We ran PET-OMat-S+D3(BJ) (machine-learned potential) on Ga₅AlN₆ (#157) and found that its cell volume V is 135.8 Å³ and its number of atoms in the cell is 12. When La6Ni4N6SbP3 (Amm2) is calculated with HSE06 hybrid DFT, the cell volume V (40 atoms) is 641.7 Å³.